rhombohedral lithium plutonium selenide (LiPuSe2) (R-3m) was studied in DFT-r2SCAN, where its site moments (Pu) equals 4.82 μB and its site moments (Se) equals -0.07 μB.
tetragonal europium scandium antimonide (EuScSb) (I4/mmm) was studied in r2SCAN+rVV10, where its site moments (Eu) equals 6.97 μB, its site moments (Sc) equals 0.47 μB and its site moments (Sb) equals -0.09 μB.